Calculated properties

At the r²SCAN level, PrBi2O4I (P4/mmm, No. 123) shows a rms displacement at 298 K (Pr, c) of 0.094 Å, a rms displacement at 298 K (Pr, perpendicular to c) of 0.070 Å, a rms displacement at 298 K (Bi, c) of 0.082 Å, a rms displacement at 298 K (Bi, perpendicular to c) of 0.080 Å, a rms displacement at 298 K (O, c) of 0.099 Å and a rms displacement at 298 K (O, perpendicular to c) of 0.082 Å.

At the r²SCAN level, ZnMnAl4Se8 (C2) shows a rms displacement at 298 K (Zn, a) of 0.115 Å, a rms displacement at 298 K (Zn, b) of 0.120 Å, a rms displacement at 298 K (Zn, c) of 0.113 Å, a rms displacement at 298 K (Mn, a) of 0.115 Å, a rms displacement at 298 K (Mn, b) of 0.126 Å and a rms displacement at 298 K (Mn, c) of 0.113 Å.

According to r²SCAN, Ni8Ir (I4/mmm, No. 139) has a rms displacement at 298 K (Ni, c) of 0.065 Å, a rms displacement at 298 K (Ni, perpendicular to c) of 0.065 Å, a rms displacement at 298 K (Ir, c) of 0.055 Å and a rms displacement at 298 K (Ir, perpendicular to c) of 0.057 Å.

At the r2SCAN+rVV10 level, Ba2CaIn2As4 (C2/m) shows a rms displacement at 298 K (Ba, a) of 0.113 Å, a rms displacement at 298 K (Ba, b) of 0.113 Å, a rms displacement at 298 K (Ba, c) of 0.114 Å, a rms displacement at 298 K (Ca, a) of 0.120 Å, a rms displacement at 298 K (Ca, b) of 0.100 Å and a rms displacement at 298 K (Ca, c) of 0.105 Å.

According to r2SCAN+U, BiNiIn2O6 (R3, No. 146) has a rms displacement at 298 K (O, c) of 0.089 Å and a rms displacement at 298 K (O, perpendicular to c) of 0.084 Å.

According to r2SCAN+rVV10, Cu2MoSe4 (P-42m, No. 111) has a rms displacement at 298 K (Cu, c) of 0.149 Å, a rms displacement at 298 K (Cu, perpendicular to c) of 0.111 Å, a rms displacement at 298 K (Mo, c) of 0.115 Å, a rms displacement at 298 K (Mo, perpendicular to c) of 0.084 Å, a rms displacement at 298 K (Se, c) of 0.129 Å and a rms displacement at 298 K (Se, perpendicular to c) of 0.113 Å.

At the r²SCAN level, CdO (cadmium monoxide) (P63mc, No. 186) shows a rms displacement at 298 K (Cd, c) of 0.135 Å, a rms displacement at 298 K (Cd, perpendicular to c) of 0.136 Å, a rms displacement at 298 K (O, c) of 0.132 Å and a rms displacement at 298 K (O, perpendicular to c) of 0.134 Å.

At the r²SCAN level, CdAs2O6 (cadmium metaarsenate) (P-31m, No. 162) shows a rms displacement at 298 K (Cd, c) of 0.069 Å, a rms displacement at 298 K (Cd, perpendicular to c) of 0.082 Å, a rms displacement at 298 K (As, c) of 0.067 Å, a rms displacement at 298 K (As, perpendicular to c) of 0.055 Å, a rms displacement at 298 K (O, c) of 0.077 Å and a rms displacement at 298 K (O, perpendicular to c) of 0.071 Å.

At the r2SCAN+rVV10 level, NbS4 (C2/c, No. 15) shows a rms displacement at 298 K (Nb, a) of 0.102 Å, a rms displacement at 298 K (Nb, b) of 0.120 Å, a rms displacement at 298 K (Nb, c) of 0.111 Å, a rms displacement at 298 K (S, a) of 0.125 Å, a rms displacement at 298 K (S, b) of 0.142 Å and a rms displacement at 298 K (S, c) of 0.134 Å.

At the r²SCAN level, BaSrHfZrO6 (P21) shows a rms displacement at 298 K (O, a) of 0.095 Å, a rms displacement at 298 K (O, b) of 0.107 Å and a rms displacement at 298 K (O, c) of 0.096 Å.

At the r²SCAN level, NaLa2IrO6 (P21/c, No. 14) shows a rms displacement at 298 K (Ir, a) of 0.062 Å, a rms displacement at 298 K (Ir, b) of 0.062 Å, a rms displacement at 298 K (Ir, c) of 0.062 Å, a rms displacement at 298 K (O, a) of 0.093 Å, a rms displacement at 298 K (O, b) of 0.089 Å and a rms displacement at 298 K (O, c) of 0.093 Å.

At the r²SCAN level, NaSr3SbO6 (R-3c, No. 167) shows a rms displacement at 298 K (Na, c) of 0.075 Å, a rms displacement at 298 K (Na, perpendicular to c) of 0.107 Å, a rms displacement at 298 K (Sr, c) of 0.077 Å, a rms displacement at 298 K (Sr, perpendicular to c) of 0.078 Å, a rms displacement at 298 K (Sb, c) of 0.057 Å and a rms displacement at 298 K (Sb, perpendicular to c) of 0.057 Å.